Calculated properties

FeTlKBr5 in C2/c
functional: HSE
calculated VBM–CBM gap: 2.53 eV

Zn4AsPN6 in Cm, +2% (010) biaxial strain, out-of-plane dimension fixed
functional: DFT-LDA
calculated VBM–CBM gap: 1.80 eV

CO2 in Pa-3
functional: evGW0@PBEsol
calculated VBM–CBM gap: 11.21 eV

TiNF in Pmmn
functional: HSE
calculated VBM–CBM gap: 1.71 eV